| crystal | symmetry | functional | estimated energy of Ce³⁺'s 5d-4f emission [eV] |
|---|---|---|---|
| Al<sub>2</sub>CaSe<sub>2</sub>S<sub>2</sub> | #70 | an estimate of Ce³⁺'s light (r2SCAN+U ΔSCF and a learned potential's force constants, scaled to measurement) | 2.85 |